| Crystal | Space group | Case | Functional | Result |
|---|---|---|---|---|
| hexagonal MgSn | P-6m2, hexagonal | using the InSn cell parameters | rMS-RPBEl | electronic DOS in a window of about ±0.2 eV centered on the Fermi energy 0.483 states/eV per atom |
| HgCd2Se3 | Cc | - | r2SCAN with spin-orbit coupling | split-off energy Δ0 at the VBM in r²SCAN 0.306 eV; VB-edge spin splitting Δv from r2SCAN 0.000 meV; r2SCAN k-linear spin-splitting coefficient at the VBM 0.09 eV Å; proportion of Rashba-type spin texture at the VB edge calculated with r²SCAN 22 %; single-axis spin fraction at the valence band edge in r²SCAN 90 % |